First-principles data

anti-Ruddlesden–Popper Ba4As2O [I4/mmm]
functional: r²SCAN+rVV10 shifted to the HSE06 gap
theoretical onset–gap separation (E_onset − E_gap): 0.03 eV
direct-transition absorption onset at α = 10 × 10⁴ cm⁻¹: 2.37 eV
direct optical absorption coefficient α at λ = 589 nm: 7.7 per μm
ideal solar cell efficiency η (thickness L = 0.5 μm, direct absorption): 31.4 %

Tl3PbCu2F9 [C2]
functional: r²SCAN+U
E above hull: 26 meV atom⁻¹
density: 7.53 g/cm³
DFT+SOC formation energy: -1.974 eV/atom

Ag2Pd [P-3m1, #164]
functional: SevenNet-0 (machine-learned potential)
atomic volume: 17.1 A^3/atom

C4H2KN3O [P21/c, #14]
functional: r²SCAN+rVV10 shifted to the HSE06 gap
long-wavelength limit of the optical refractive index n_∞: 1.69
high-frequency dielectric constant: 2.84
n at 589 nm: 1.72
long-wavelength refractive-index anisotropy: 0.349
optical anisotropy Δn (589 nm): 0.378
ν_d: 29

Ta2TiCO2 [Amm2, #38]
functional: r2SCAN meta-GGA
net spin moment: 0.00 Bohr magnetons per atom

Cu2KRb3P2 [Pm, #6], neutral V_Rb (site 3 of 3), 32-atom cell
functional: HSE06 hybrid DFT
theoretical maximum bandgap in the neighbourhood of the Fermi energy: 1.513 eV
largest atomic spin magnetic moment: 0.078 μ_B

C34H32Cl4CuN6O2 [P-1, #2]
functional: r²SCAN+rVV10
local magnetic moment on Cu: 0.60 μ_B

Sn3Ti2O10 [Cmm2, #35]
functional: r2SCAN meta-GGA
remark: signs depend on the cell's orientation
NLO coefficient d32: 0.19 pm/V
NLO coefficient d33: -0.03 pm/V
NLO coefficient d31: -0.03 pm/V

Au3Rb2KCs3F3 [Cm, #8]
functional: DFT (PBEsol)
bulk modulus B: 15 GPa

Ni2AuGe4 [R-3m]
functional: r2SCAN meta-GGA
CIELAB lightness L*: 81
a* coordinate in CIELAB color space: 2
CIELAB b* (+ yellow, − blue): -1
metric chroma C*_ab: 3

In2B2N2SbAs [Cm, #8]
functional: r2SCAN meta-GGA
density: 6.133 g/cm³
mean NN distance: 1.867 Å
lattice parameter along the a axis: 13.39 Å
lattice parameter b: 3.526 Å
cell length c: 6.131 Å
conventional unit cell angle β: 117.1 deg

Ga2CdMg2BaGe2O10F2 [C2, #5]
functional: HSE06 hybrid DFT
net spin moment: 0.00 Bohr magnetons per atom

Ga5Al3Sr2S14 [P1, #1]
functional: r²SCAN+rVV10
formation energy: -1.30 eV/atom

Au3CuBa8 [R-3m, #166]
functional: r²SCAN+rVV10
plasma frequency: 1.95 eV
root-mean-square Fermi velocity: 2.89 ×10⁵ m/s
product of electrical resistivity ρ and carrier mean free path λ: 40.9 ×10⁻¹⁶ Ω m²
minimum plasma frequency: 1.85 eV
ħω_p (max): 2.00 eV
product of bulk resistivity and mean free path (ρ_0λ) along the optimal axis: 38.8 ×10⁻¹⁶ Ω m²

Pt2PdRh6 [P42/mnm, #136]
functional: r2SCAN meta-GGA
rhodium 4d density of states at the Fermi energy per eV per rhodium atom: 1.79
palladium 4d density of states at the Fermi energy per eV per palladium atom: 0.93
platinum 5d density of states at the Fermi energy per eV per platinum atom: 1.10

Ni4PdCo [P3m1, #156], +2.4% uniaxial strain along [11-20]
functional: PET-OMat-S (machine-learned potential)
lowest Γ-point phonon frequency excluding acoustic modes (imaginary reported as negative): 63.79 1/cm

RhCa3 [Cmcm, #63]
functional: r²SCAN+rVV10
width of the photon-energy range with hyperbolic dispersion: 0.00 eV
average interband contribution to Im(ε) in the 800–2500 nm range: 29

Ga8IrZr2 [P4/mmm, #123]
functional: r2SCAN meta-GGA
avg. Bader vol. (Zr): 14.9 Å3
avg. Bader vol. (Ir): 21.8 Å3
avg. Bader vol. (Ga): 17.0 Å3

ZrHfN2 [P4/mmm, #123]
functional: G₀W₀@r²SCAN
hot-electron lifetime at 2 eV (G0W0): 7.5 fs
G0W0 electron inelastic mean free path at 2 eV: 6.7 nm
G0W0 electron inelastic mean free path at 5 eV: 1.3 nm
τ_h at 2 eV (G₀W₀): 6.9 fs
inelastic mean free path (IMFP) of 2 eV holes from G₀W₀: 6.7 nm

TlNpS2O8 [C2/m, #12]
functional: HSE06 hybrid DFT
theoretical minimum direct band gap: 3.88 eV

Ti3Ru2Pt [P4/mmm]
functional: r2SCAN meta-GGA
electronic DOS at the Fermi energy: 0.80 per eV per atom

PdNiCa2NH [Pmmm, #47]
functional: r2SCAN meta-GGA
remark: the magnetic order is undecided
magnetic energy difference ΔE = E_other − E_FM (lowest-energy other order): 3 meV per magnetic atom

shannonite (Pb2O4C)
functional: HSE06 hybrid DFT
theoretical VBM–CBM gap: 4.51 eV

BaPdSn6 [P4/mmm]
functional: r2SCAN meta-GGA
Pd–Sn nearest-neighbor distance: 2.87 Å
minimum Sn–Sn interatomic distance: 3.07 Å
Ba–Sn nearest-neighbor distance: 3.74 Å